Task: estimate the r2SCAN+rVV10 result for MgV₂O₅ (Cmcm, orthorhombic).
Answer: cell volume (32 atoms) 399.4 Å³

Q: What does SCAN give for SnSiO₄ (Cmmm, orthorhombic)?
A: The cell volume is 118.0 Å³ and the number of formula units Z is 2.

Task: estimate the PBE+D3 result for CdP2 (I4122).
Answer: cell volume (Z = 4) 268.7 Å³

Task: estimate the r2SCAN+U result for Li₂MoO₃ (lithium molybdate(IV)) (P-1, triclinic).
Answer: cell volume 112.6 Å³ and number of formula units Z 2

Task: estimate the DFT (PBEsol) result for Al₂TaVO₈ (Cm, monoclinic).
Answer: cell volume (Z = 2) 269.9 Å³

Task: estimate the DFT (PBE) result for LaTi₂NbO₇ (Cmcm, orthorhombic).
Answer: cell volume 553.7 Å³ and number of atoms in the cell 44

Task: estimate the r2SCAN meta-GGA result for Zn2Al7Zr21N33 (Cm).
Answer: cell volume 1537 Å³ and number of formula units Z 2

Task: estimate the r2SCAN+rVV10 result for defect chalcopyrite HgIn₂Te₄.
Answer: cell volume 492.0 Å³ and number of formula units Z 2

Task: estimate the SevenNet-l3i5 (machine-learned potential) result for Cd₂OTe (I-42d, tetragonal).
Answer: cell volume 395.5 Å³ and number of formula units Z 4

Q: What does PET-OMAD-S (machine-learned potential) give for In₃Ga₂AsSb₄ (R3m, rhombohedral)?
A: The cell volume (hexagonal axes, 30 atoms) is 925.7 Å³.

Q: What does r2SCAN meta-GGA give for Mo₉NiSi₆ (I-42m, tetragonal)?
A: The cell volume (Z = 2) is 445.8 Å³.

Task: estimate the r2SCAN meta-GGA result for Li₆Al₂GeO₈ (P-1, triclinic).
Answer: cell volume (34 atoms) 341.7 Å³